First-principles data

With r2SCAN, we obtain for Gd2Fe2Br (space group P63/mmc, #194) a mean atomic volume of 22.3 Å3/atom.

Calculations on BiIrSe (space group P213) with r2SCAN yield a mean atomic volume of 21.3 Å3/atom.

Calculations on Hf2SnSe6 (space group P-31m, #162) with r2SCAN+rVV10 yield a mean atomic volume of 25.9 Å3/atom.

Calculations on ZnCd2S2Se (space group I4mm, #107) with MACE-MPA-0 (machine-learned potential) yield a mean atomic volume of 20.7 Å3/atom.